Simulation summary

Pb1 Se9 Sn3 Sr2 (C2, #5) by DFT (PBEsol) -> mixing enthalpy with respect to Amm2 PbSnSe3 and Amm2 SrSnSe3 1.032 meV per atom